DFT results

| compound | symmetry | theory | remark | mixing energy relative to BN and GaN in the P-6m2 structure [meV/atom] |
|---|---|---|---|---|
| Ga5BN6 | P-62m | rev-vdW-DF2 | doubtful: the cell and its end members may not have kept one structure | 116.9 |